Simulation summary

nickel titanium sulfide (NiTiS2) [No. 156]; DFT (LDA); unit-cell volume (4 atoms) 58.44 Å³
SrSbO2Cl [No. 63]; GAM; cell volume V (20 atoms) 401.1 Å³
intermetallic CuPdAu7 [No. 149]; EAM (force field); cell volume (Z = 1) 145.8 Å³
Pb2SnSeTe2 [No. 44]; DFT-PBEsol; unit-cell volume 371.2 Å³; number of formula units Z 2
Li4Bi3 [I4/mmm]; vdW-DF3-opt2; cell volume V (14 atoms) 334.3 Å³
intermetallic TaAu6Ag [No. 12]; optPBE-vdW; conventional cell volume 288.4 Å³; number of atoms in the cell 16
tetragonal perovskite SrTaNO2; PET-MAD-S 1.6 (machine-learned potential); conventional cell volume (Z = 4) 259.2 Å³
rutile SnO2 [P42/mnm]; DFT-PBEsol; unit cell volume (Z = 2) 72.70 Å³
thallium iron oxide (TlFeO2) [No. 155]; r²SCAN+U; conventional cell volume (hexagonal axes, 24 atoms) 387.4 Å³; volume per atom 16.14 Å³
copper manganese selenide (CuMnSe2) [No. 115]; DFT (r2SCAN); unit cell volume 88.80 Å³; number of formula units Z 1
Rb2MnP2S6 [No. 14]; r²SCAN+rVV10; unit-cell volume 555.1 Å³; number of atoms in the cell 22
lead gallium telluride (PbGa2Te4) [No. 66]; AM05; unit cell volume 899.0 Å³; number of atoms in the cell 28
Hg2MgSeTe2 [No. 119]; PET-OMAD-S (machine-learned potential); unit cell volume 386.4 Å³; number of formula units Z 2; volume per atom 32.20 Å³
CuGa2PSe2 [No. 119]; DFT (r2SCAN); unit-cell volume (Z = 2) 255.3 Å³
vanadium selenide (V2Se) [No. 129]; HSE06+D3(BJ); unit cell volume 85.15 Å³; number of atoms in the cell 6; volume per atom 14.19 Å³
intermetallic SrZrCo2 [No. 123]; hybrid DFT (HSE06) (remark: doubtful); conventional cell volume (Z = 1) 85.14 Å³
sodium ruthenium oxide (Na2RuO3) [No. 12]; DFT (r2SCAN); volume of the conventional unit cell 266.4 Å³; number of formula units Z 4
intermetallic Sr2PdPtCd6 [No. 38]; DFT (r2SCAN); cell volume V (Z = 2) 493.1 Å³
intermetallic Ba2Ca2GaSn [No. 2]; DFT-PBEsol; unit cell volume (Z = 2) 426.3 Å³; volume per atom 35.52 Å³
intermetallic MnCo3Al2 [No. 123]; DFT (r2SCAN); unit cell volume (Z = 1) 69.02 Å³
intermetallic Ti2V3Fe [No. 166]; hybrid DFT (HSE06); unit-cell volume (hexagonal axes) 248.8 Å³; number of atoms in the cell 18
vanadium tantalum niobium carbide (VTaNbC3) [No. 164]; DFT-PBEsol; unit cell volume 123.2 Å³; number of formula units Z 2; volume per atom 10.27 Å³
ordered Ga0.5Al0.5Sb [No. 115]; DFT (r2SCAN); unit cell volume 116.7 Å³; number of atoms in the cell 4; volume per atom 29.17 Å³
barium tin zinc antimonide (BaSnZnSb2) [No. 36]; DFT-PBEsol; unit cell volume (Z = 4) 600.6 Å³
Al3AsSb2 [No. 119]; PET-OMat-S (machine-learned potential); unit-cell volume (12 atoms) 334.6 Å³
intermetallic ThOs2Sn [No. 225]; DFT (r2SCAN); volume of the unit cell (Z = 4) 317.4 Å³
Nb3Si [Pm-3m]; DFT (r2SCAN); unit cell volume 66.76 Å³; number of formula units Z 1; volume per atom 16.69 Å³
RbRuAsO6 [No. 149]; DFT (r2SCAN); unit cell volume 138.0 Å³; number of formula units Z 1; volume per atom 15.33 Å³
intermetallic ZrAg5 [No. 189]; r²SCAN+SOC; volume of the conventional unit cell 107.8 Å³; number of formula units Z 1
CdBeSSe [Cm]; DFT (r2SCAN); unit cell volume 334.1 Å³; number of atoms in the cell 16; volume per atom 20.88 Å³
manganese titanium oxide (MnTiO3) [No. 74]; DFT-PBEsol (remark: not the ground state); cell volume (20 atoms) 207.7 Å³
yttrium tantalum carbide (YTaC2) [No. 166]; hybrid DFT (HSE06); cell volume V (hexagonal axes) 156.4 Å³; number of atoms in the cell 12; volume per atom 13.03 Å³